Calculated properties

We ran PBEsol+DMFT on CrP (No. 63) and found that its Sommerfeld constant is 6.066 mJ/(mol K²). We ran PBEsol+DMFT on W3VSi4 (No. 47) and found that its Sommerfeld constant is 13.512 mJ/(mol K²). We ran r²SCAN on CaPt4Au8 (No. 139) and found that its energy above hull (E_hull) is 45 meV per atom, its cohesive energy (E_coh) is 4.23 eV per atom, its DOS at EF is 0.47 per eV per atom, its band value of the electronic specific heat coefficient is 14.3 mJ/(mol K²), its density is 16.63 g/cm³ and its E_form (SOC) is -0.214 eV per atom. When ω-Fe (No. 191) is calculated with PBEsol+DMFT, the Sommerfeld constant is 25.78 mJ/(mol K²). In experiments on Fe (Im-3m), the Sommerfeld coefficient is 4.98 mJ/(mol K²) (low temperature, low-temperature heat capacity). When Ta7Si (No. 12) is calculated with PET-MAD, harmonic, on a structure that the potential relaxed and DFT didn't, the ω_upper/ω_lower of the lowest phonon gap (MLIP, 1 if none) is 1.87, the ZPE (MLIP) is 27.5 meV per atom and the MLIP vibrational entropy S_vib at 298 K is 297.6 J/(mol K). We ran r²SCAN on tetragonal Nb5Ge3 and found that its energy above hull (E_hull) is 13 meV per atom, its cohesive energy (E_coh) is 6.02 eV per atom, its DOS at EF is 0.45 per eV per atom, its band value of the electronic specific heat coefficient is 8.48 mJ/(mol K²) and its density is 8.50 g/cm³. When it is measured, the density is 8.55 g/cm³ (W5Si3 type, X-ray density). When Zr3Ti2VNi2 (C2) is calculated with PBEsol+DMFT, the Sommerfeld constant is 35.808 mJ/(mol K²). We ran r2SCAN+rVV10 on AgP15 (P-1) and found that its lattice vibrational entropy at 50 K is 42 J/(mol K), its lattice vibrational entropy at 100 K is 115 J/(mol K), its lattice vibrational entropy at 200 K is 264 J/(mol K), its lattice vibrational entropy at 298 K is 387 J/(mol K), its lattice vibrational entropy at 600 K is 640 J/(mol K) and its lattice vibrational entropy at 1000 K is 838 J/(mol K). We ran r²SCAN on YMg2Zn (F-43m) and found that its energy above hull (E_hull) is 53 meV per atom, its cohesive energy (E_coh) is 2.44 eV per atom, its DOS at EF is 0.39 per eV per atom, its band value of the electronic specific heat coefficient is 3.72 mJ/(mol K²) and its density is 3.89 g/cm³. When La2Ni3Si6 (No. 65) is calculated with r²SCAN, the energy above hull (E_hull) is 0.0 meV per atom, the cohesive energy (E_coh) is 5.24 eV per atom, the DOS at EF is 0.27 per eV per atom, the band value of the electronic specific heat coefficient is 7.0 mJ/(mol K²) and the density is 5.68 g/cm³. When Ba4Mg(CN2)4F2 (No. 14) is calculated with r²SCAN, the lattice vibrational entropy at 50 K is 44 J/(mol K), the lattice vibrational entropy at 100 K is 141 J/(mol K), the lattice vibrational entropy at 200 K is 315 J/(mol K), the lattice vibrational entropy at 298 K is 445 J/(mol K), the lattice vibrational entropy at 600 K is 711 J/(mol K) and the lattice vibrational entropy at 1000 K is 929 J/(mol K). When SC16 GaAs is calculated with r²SCAN, the heat capacity at constant volume (50 K) is 14.4 J/(mol K), the heat capacity at constant volume (100 K) is 30.8 J/(mol K), the heat capacity at constant volume (200 K) is 43.4 J/(mol K), the heat capacity at constant volume (298 K) is 46.8 J/(mol K), the heat capacity at constant volume (600 K) is 49.0 J/(mol K) and the heat capacity at constant volume (1000 K) is 49.6 J/(mol K). Measurements on GaAs (zincblende, F-43m) find a heat capacity of 50.6 J/(mol K) (300 K). We ran r²SCAN on Ca3LaSi8 (No. 115) and found that its energy above hull (E_hull) is 10 meV per atom, its cohesive energy (E_coh) is 4.45 eV per atom, its DOS at EF is 0.27 per eV per atom, its band value of the electronic specific heat coefficient is 7.8 mJ/(mol K²) and its density is 3.20 g/cm³. When Ta3VRu (No. 12) is calculated with r²SCAN, the energy above hull (E_hull) is 70 meV per atom, the cohesive energy (E_coh) is 7.20 eV per atom, the DOS at EF is 0.58 per eV per atom, the band value of the electronic specific heat coefficient is 6.80 mJ/(mol K²), the density is 14.31 g/cm³ and the E_form (SOC) is -0.235 eV per atom. When L12 TiIr3 is calculated with r²SCAN, the average linear thermal expansion coefficient at 300 K is 6.743 ppm/K, the overall Grueneisen parameter (T = 300 K) is 2.331, the Cp at 300 K is 97.56 J/(mol K) and the absolute entropy at 298.15 K is 132.48 J/(mol K). When SrAu2Sn2 (No. 139) is calculated with r²SCAN, the energy above hull (E_hull) is 40 meV per atom, the cohesive energy (E_coh) is 3.58 eV per atom, the DOS at EF is 0.33 per eV per atom, the band value of the electronic specific heat coefficient is 3.90 mJ/(mol K²), the density is 9.33 g/cm³ and the E_form (SOC) is -0.548 eV per atom.